Calculations on La6In2Ge (P-62m) with DFT (r2SCAN) yield a Ge quadrupolar coupling magnitude of 15.7 MHz and a highest pure quadrupole resonance frequency of germanium of 2.62 MHz.
Calculations on trigonal BaCl6NaY (P-31c, No. 163) with r2SCAN+rVV10 yield a Cl quadrupolar coupling magnitude of 7.46 MHz and a highest pure quadrupole resonance frequency of chlorine of 3.98 MHz.
With DFT (r2SCAN), we obtain for tetragonal La2Pt4Si3Ti (P-4m2, No. 115) a Ti quadrupolar coupling magnitude of 15.8 MHz and a highest pure quadrupole resonance frequency of titanium of 3.38 MHz.
Calculations on RbNbOBr4 (C2) with r2SCAN+rVV10 yield a Nb quadrupolar coupling magnitude of 99.9 MHz, a highest pure quadrupole resonance frequency of niobium of 16.6 MHz, a principal EFG component Vzz at the O site of -1.84 ×10²¹ V/m², an O-site field-gradient asymmetry parameter of 0.32, an O quadrupolar coupling magnitude of 1.14 MHz and a highest pure quadrupole resonance frequency of oxygen of 0.335 MHz.
With DFT (r2SCAN), we obtain for tetragonal ordered Mg0.5Zn0.5SiAs2 (I-4, No. 82) a Zn quadrupolar coupling magnitude of 6.51 MHz, a highest pure quadrupole resonance frequency of zinc of 1.95 MHz, a principal EFG component Vzz at the As site of -17.8 ×10²¹ V/m², an As-site field-gradient asymmetry parameter of 0.67, an As quadrupolar coupling magnitude of 134 MHz and a highest pure quadrupole resonance frequency of arsenic of 71.7 MHz.
With DFT (r2SCAN), we obtain for orthorhombic NiPt5V2 (Pbam, No. 55) a Ni quadrupolar coupling magnitude of 5.30 MHz and a highest pure quadrupole resonance frequency of nickel of 2.77 MHz.
Calculations on TaVRhPt (Pmmm) with DFT (r2SCAN) yield a V quadrupolar coupling magnitude of 0.830 MHz, a highest pure quadrupole resonance frequency of vanadium of 0.178 MHz and a principal EFG component Vzz at the Rh site of -2.00 ×10²¹ V/m².
With r2SCAN+rVV10, we obtain for orthorhombic FeLiN2Na2 (Ibam, No. 72) a N quadrupolar coupling magnitude of 1.32 MHz and a highest pure quadrupole resonance frequency of nitrogen of 1.13 MHz.
Calculations on rhombohedral CaCl6K4 (R-3c, No. 167) with r2SCAN+rVV10 yield a Cl quadrupolar coupling magnitude of 2.63 MHz and a highest pure quadrupole resonance frequency of chlorine of 1.48 MHz.
Calculations on orthorhombic InSr (Cmcm, No. 63) with DFT (r2SCAN) yield an In quadrupolar coupling magnitude of 202 MHz and a highest pure quadrupole resonance frequency of indium of 33.4 MHz.
With DFT (r2SCAN), we obtain for ThCu4Si3 (P4/mmm) a Cu quadrupolar coupling magnitude of 9.54 MHz and a highest pure quadrupole resonance frequency of copper of 4.89 MHz.
Calculations on TaNbGe (Pnma) with DFT (r2SCAN) yield a Nb quadrupolar coupling magnitude of 26.8 MHz, a highest pure quadrupole resonance frequency of niobium of 4.21 MHz, a principal EFG component Vzz at the Ge site of -4.44 ×10²¹ V/m², a Ge-site field-gradient asymmetry parameter of 0.82, a Ge quadrupolar coupling magnitude of 21.1 MHz and a highest pure quadrupole resonance frequency of germanium of 3.31 MHz.